First-principles data

Within MS2, skutterudite LaOs4Sb12 is found to have a net moment per formula unit of 0.00 μB.
Within r²SCAN+rVV10, LiBaAgSnS4 (I-4) is found to have a total magnetic moment of 0.00 μB per formula unit.